tetragonal AgW4 (space group #87) / BEEF-vdW / volume of the unit cell: 165.7 Å³ / number of formula units Z: 2 / volume per atom: 16.57 Å³
trigonal As2GaIn2N (space group #156) / N12 / volume of the unit cell: 130.1 Å³ / number of atoms in the cell: 6
cubic Au3TaTe4 (space group #215) / r2SCAN+rVV10 / volume of the unit cell (Z = 1): 239.7 Å³
delafossite AgInO2 (space group #166) / MS2 / volume of the unit cell (hexagonal axes, 12 atoms): 176.3 Å³
monoclinic Cr2SSe2 (space group #12) / DFT-r2SCAN / volume of the unit cell: 391.0 Å³ / number of atoms in the cell: 20
monoclinic Pb5S5TeZn (space group #8) / r2SCAN0 / volume of the unit cell: 668.6 Å³ / number of atoms in the cell: 24
MgHg4S4Se (space group R3m) / PBEsol+D3(BJ) / volume of the unit cell (hexagonal axes, 30 atoms): 759.9 Å³ / volume per atom: 25.33 Å³
monoclinic Ge3O8RbV (space group #8) / PBE+U / volume of the unit cell: 301.6 Å³ / number of atoms in the cell: 26 / volume per atom: 11.60 Å³